Calculated properties

LaVN3 (space group P1)
functional: r²SCAN
energy released on reaction with solid Cu: 0.00 eV per Cu atom
first-stage gravimetric Cu uptake capacity: 0.0 %